Simulation summary

According to r2SCAN, LaZnIn5 (No. 123) has an imaginary part of the dielectric constant due to interband transitions at 0.5 eV of 138, an imaginary part of the dielectric constant due to interband transitions at 0.75 eV of 76, an imaginary part of the dielectric constant due to interband transitions at 1 eV of 46, an imaginary part of the dielectric constant due to interband transitions at 1.25 eV of 33, an imaginary part of the dielectric constant due to interband transitions at 1.5 eV of 25 and an imaginary part of the dielectric constant due to interband transitions at 2 eV of 19.
At the r2SCAN level, Na6CaO4 (P63mc) shows an n-type DOS effective mass of 0.42 m_0, an effective conduction band density of states (300 K) of 6.8e+18 cm⁻³, a ΔE to next CB of 2.63 eV, a hole effective mass of 13 m_0, a hole density-of-states effective mass of 23 m_0 and an effective valence band density of states (300 K) of 2.8e+21 cm⁻³.
At the r2SCAN level, ScMg2Zn6 (No. 191) shows a colour parameter L* of 87, a CIELAB a* of 3, a CIELAB b* (+ yellow, − blue) of 6 and a CIELAB chroma C* of 7.
According to r2SCAN, Mn4FeRh5 (No. 123) has a V_zz(Fe) of 0.49 ×10²¹ V/m² and an EFG asymmetry (Fe) of 0.00.
At the r²SCAN+rVV10 level, HgBeTe2 (No. 26) shows a maximum phonon wavenumber of 479 cm-1, an ω_LO,max at Γ of 479 cm-1, a phonon band center of 174 cm-1, a Debye temperature from the mean lattice vibrational frequency of 333 K, a widest gap in the phonon density of states of 211 cm-1 and a zero-point energy of 32.3 meV atom⁻¹.
At the optB86b-vdW level, LiV3O8 (No. 11) shows a computed minimum direct band gap of 1.89 eV.
According to r2SCAN, CrV3Se6 (No. 2) (at a temperature of 300 K) has a lattice heat conductivity of 1.8 W/(m K), a lattice thermal conductivity without isotope scattering of 1.9 W/(m K), a lattice thermal conductivity of a polycrystal with 100 nm grains of 1.5 W/(m K), a lattice thermal diffusivity of 0.96 mm²/s, an isochoric heat capacity per unit volume of 1.92 MJ/(m³ K) and a heat-capacity-weighted anharmonic phonon linewidth as a percentage of frequency of 3.0.
At the r2SCAN level, Au6InGa (No. 123) shows a colour parameter L* of 86, a CIELAB a* of 1, a CIELAB b* (+ yellow, − blue) of 15 and a CIELAB chroma C* of 15.
According to SevenNet-l3i5 (machine-learned potential), IrAg2Co3 (No. 10) (remark: without LO-TO splitting) has a maximum zone-center phonon frequency (no LO-TO splitting) of 255 cm-1.
According to r²SCAN+U, BiMnRuO6 (No. 102) has a shortest Ru–O distance of 1.89 angstrom, a shortest Mn–O distance of 1.93 angstrom and a shortest Bi–O distance of 2.16 angstrom.
According to r2SCAN, Ca4Cu3Zn2P5 (No. 194) has a B/G of 1.43, a longitudinal wave velocity of 6.11 km s⁻¹, a transverse speed of sound of 3.67 km s⁻¹, an average sound speed v_avg of 4.06 km s⁻¹, a Debye temperature (Θ_D) of 457 K and a κ_min of 1.1 W/(m K).
At the SCAN+rVV10 level, LaBiO2S (No. 107) shows a direction-averaged hole mass m_h (harmonic mean) of 1.732 m_0.